r²SCAN+rVV10 gives Fe3Pt2 (space group I4/mmm) (on the lattice of Fe3Co2) a calculated bandgap of 0.00 eV.